At the HSE level, RbAuS in Cmcm shows a magnetic moment of 0.00 μB per formula unit.